Calculated properties

compound; symmetry; functional; compression modulus [GPa]
MgPd4; I4/m, no. 87; DFT (r2SCAN); 151
Mg26O25; P4/mmm, no. 123; DFT (r2SCAN); 155
ZrTe4; P4/mcc, no. 124; r²SCAN+rVV10; 31
AgCuF6; P312, no. 149; PET-MAD-S 1.6 (machine-learned potential); 68
Sc3ZrNi2; P4/mmm, no. 123; MACE-MPA-0 (machine-learned potential); 81
TiV3C4; Pmm2, no. 25; PET-MAD-S 1.6 (machine-learned potential); 193
ZnGa3GeP5; C2221, no. 20; DFT (r2SCAN); 86
Sr2CdZnO2S2; P3m1, no. 156; DFT (r2SCAN); 67
C10H10K2O8S2; P21/c, no. 14; r²SCAN+rVV10; 21
Zr2VMn3; P63/mmc, no. 194; DFT (r2SCAN); 78
Sc4RhAg3; P4/mmm, no. 123; DFT (r2SCAN); 100
C4H22Cl3O10Pr; P-1, no. 2; r²SCAN+rVV10; 28
V2Pd5Pt5; C2/m, no. 12; DFT (r2SCAN); 215
V2WC3; P63/mmc, no. 194; DFT (r2SCAN); 342
Na3InI3Cl3; P1, no. 1; PET-OMAD-S (machine-learned potential); 18
Sr3N; P63/mcm; r²SCAN+rVV10; 20
CaLaPd2Si4; Amm2, no. 38; DFT (r2SCAN); 102
ordered Cd0.2Zn0.8Te; P3m1, no. 156; bond-order (force field); 51
GeW2O6; P42/mnm, no. 136; r²SCAN+U; 247
Sr2ZnBiP; Cmc21; r²SCAN+rVV10; 42
CsMn2NbWSi8O24; P2; DFT (r2SCAN); 49
Zr2TiZn6; P6/mmm; DFT (r2SCAN); 111
MgZrGa2; P4/mmm, no. 123; SOGGA; 96
ordered GaP0.8As0.2; R3m, no. 160; PET-OMat-S (machine-learned potential); 72